Q: What does r²SCAN give for Ba1 O6 Te1 Ti1 (P312) (at 600 kelvin)?
A: The median MFP of heat-carrying phonons is 10 nm, the median v_g (heat carriers) is 2.8 km/s and the median τ of heat-carrying phonons is 4.2 ps.

Q: What does r²SCAN give for O7 Sn2 Tb2 (Fd-3m) (at 600 kelvin)?
A: The median MFP of heat-carrying phonons is 21 nm, the median v_g (heat carriers) is 3.3 km/s and the median τ of heat-carrying phonons is 5.6 ps.

Q: What does r²SCAN give for Cr1 O8 Pt3 (P6_3mc) (at 300 kelvin)?
A: The median MFP of heat-carrying phonons is 170 nm, the median v_g (heat carriers) is 2.8 km/s and the median τ of heat-carrying phonons is 56 ps.

Task: estimate the r²SCAN result for Ba1 Mg2 O8 V2 (R-3) (at 300 kelvin).
Answer: median MFP of heat-carrying phonons 9.0 nm, median v_g (heat carriers) 2.7 km/s and median τ of heat-carrying phonons 4.1 ps

Task: estimate the r²SCAN result for OsAl2 (I4/mmm) (at 300 K).
Answer: median MFP of heat-carrying phonons 67 nm, median v_g (heat carriers) 3.4 km/s and median τ of heat-carrying phonons 19 ps

Task: estimate the r²SCAN result for Mg2 O4 Sn1 (Pbam) (at 300 kelvin).
Answer: median MFP of heat-carrying phonons 26 nm, median v_g (heat carriers) 4.1 km/s and median τ of heat-carrying phonons 6.4 ps

Q: What does r2SCAN+U+rVV10 give for Co3 Mn1 O8 (R-3m) (at 600 kelvin)?
A: The median MFP of heat-carrying phonons is 48 nm, the median v_g (heat carriers) is 5.0 km/s and the median τ of heat-carrying phonons is 7.8 ps.

Q: What does r²SCAN give for Nd2 O4 Se1 Si1 (Pbcm) (at 300 kelvin)?
A: The median MFP of heat-carrying phonons is 13 nm, the median v_g (heat carriers) is 2.1 km/s and the median τ of heat-carrying phonons is 6.1 ps.

Q: What does r2SCAN+rVV10 give for La4 N2 Te3 (Pnma) (at 600 kelvin)?
A: The median MFP of heat-carrying phonons is 9.2 nm, the median v_g (heat carriers) is 1.9 km/s and the median τ of heat-carrying phonons is 4.8 ps.

Q: What does r²SCAN give for γ-Ca2SiO4 (Pnma) (at 600 kelvin)?
A: The median MFP of heat-carrying phonons is 13 nm, the median v_g (heat carriers) is 3.7 km/s and the median τ of heat-carrying phonons is 3.4 ps.

Q: What does r2SCAN+rVV10 give for Ba2 Mn1 Se2 Te1 (Pnma) (at 300 kelvin)?
A: The median MFP of heat-carrying phonons is 23 nm, the median v_g (heat carriers) is 1.7 km/s and the median τ of heat-carrying phonons is 14 ps.

Task: estimate the r2SCAN+U result for Ca1 Mn1 O8 Se2 (I-4m2) (at 300 kelvin).
Answer: median MFP of heat-carrying phonons 3.8 nm, median v_g (heat carriers) 2.3 km/s and median τ of heat-carrying phonons 1.4 ps